Computed values

We ran r²SCAN+rVV10 on SrIn(BF4)F2 in P1, #1 and found that its hole effective mass along [100] is 1.6 mₑ, its hole mass 11° off the (010) normal is 15 mₑ and its effective mass of holes at 19° to the c-axis is 41 mₑ.
We ran r²SCAN+rVV10 on the potassium strontium bromide K2SrBr4 in Pbam, #55 and found that its hole effective mass along the b axis is 2.1 mₑ, its effective mass of holes in the c direction is 2.5 mₑ and its hole effective mass along [100] is 5.0 mₑ.
We ran r²SCAN+U on Mn2Fe3Nb(PO4)6 in R3 and found that its hole effective mass m_h* in the (001) plane is 11 mₑ and its effective mass of holes in the c direction is 2.2 mₑ.
We ran r²SCAN+rVV10 on OsHBrCl6 in P1, #1 and found that its effective mass of holes in the c direction is 1.1 mₑ and its hole mass 6° off the (010) normal is 23 mₑ.
When the gadolinium cadmium aluminum sulfide Gd3CdAlS7 in P63, #173 is calculated with r2SCAN meta-GGA, the hole effective mass m_h* in the (001) plane is 2.0 mₑ and the effective mass of holes in the c direction is 2.4 mₑ.
When the uranium vanadium chloride UVCl6 in C2/m, #12 is calculated with r²SCAN+U+rVV10, the effective mass of holes in the [101] direction is 13 mₑ.
When Ba6Te5S in C2/m, #12 is calculated with r²SCAN+rVV10, the hole effective mass at 15° from [10−1] is 0.70 mₑ, the hole effective mass along the b axis is 0.73 mₑ and the hole effective mass at 15° from [101] is 0.74 mₑ.
We ran r2SCAN meta-GGA on PdSeF6 in R-3 and found that its hole effective mass m_h* in the (001) plane is 1.7 mₑ and its effective mass of holes in the c direction is 1.6 mₑ.
When C9H18ClNO2 in P21, #4 is calculated with r²SCAN+rVV10, the hole effective mass along the b axis is 15 mₑ and the m_h at 2° to [100] is 17 mₑ.
We ran r²SCAN+rVV10 on Cs6Au2HCl3 in C2/m, #12 and found that its m_h at 19° to [100] is 25 mₑ and its hole effective mass along the b axis is 47 mₑ.
We ran r²SCAN+rVV10 on the bismuth chromium sulfide BiCrS3 in P21/m, #11 and found that its effective mass of holes in the [10−1] direction is 0.62 mₑ, its hole effective mass along the b axis is 1.3 mₑ and its hole effective mass at 18° from [101] is 1.8 mₑ.
When the francium vanadium sulfide FrVS3 in P-1, #2 is calculated with r²SCAN+rVV10, the m_h at 2° to [100] is 0.82 mₑ, the effective mass of holes at 10° to the c-axis is 6.1 mₑ and the hole mass 10° off the (010) normal is 32 mₑ.
We ran r2SCAN meta-GGA on LaBiO2Te in I4mm, #107 and found that its hole effective mass m_h* in the (001) plane is 0.46 mₑ and its effective mass of holes in the c direction is 46 mₑ.
We ran r²SCAN+U on FrZnVP6O18 in P1, #1 and found that its m_h at 5° to [100] is 9.1 mₑ.
When CsNp(PO4)2 in P-3 is calculated with r2SCAN meta-GGA, the hole effective mass m_h* in the (001) plane is 22 mₑ.
We ran r²SCAN+rVV10 on RbNaTl2Br8 in I-4 and found that its hole effective mass m_h* in the (001) plane is 2.7 mₑ.
When the barium silver copper fluoride BaAgCuF6 in P312, #149 is calculated with r2SCAN meta-GGA, the hole effective mass m_h* in the (001) plane is 23 mₑ.
We ran r²SCAN+rVV10 on the sodium radium phosphide Na2RaP2 in I4/mmm, #139 and found that its hole effective mass m_h* in the (001) plane is 0.47 mₑ and its effective mass of holes in the c direction is 2.0 mₑ.
When K2SrV4O12 in P4/nbm is calculated with r2SCAN meta-GGA, the hole effective mass m_h* in the (001) plane is 23 mₑ and the effective mass of holes in the c direction is 5.1 mₑ.
When Li2PuI6 in P-31m is calculated with r²SCAN+rVV10, the hole effective mass m_h* in the (001) plane is 2.8 mₑ and the effective mass of holes in the c direction is 11 mₑ.
We ran r2SCAN meta-GGA on Gd3InS6 in Pnnm and found that its hole effective mass along the b axis is 1.1 mₑ, its effective mass of holes in the c direction is 2.1 mₑ and its hole effective mass along [100] is 2.6 mₑ.
We ran r²SCAN+U on the cesium indium uranium bromide CsInUBr6 in P-31c, #163 and found that its hole effective mass m_h* in the (001) plane is 3.2 mₑ.
We ran r²SCAN+U+rVV10 on the cesium barium manganese bromide Cs3BaMn2Br9 in P-3m1, #164 and found that its hole effective mass m_h* in the (001) plane is 4.8 mₑ and its effective mass of holes in the c direction is 17 mₑ.
We ran r²SCAN+rVV10 on C18H20N4 in P-1, #2 and found that its hole effective mass at 3° from [110] is 1.8 mₑ and its hole effective mass at 4° from the normal to the ab plane is 28 mₑ.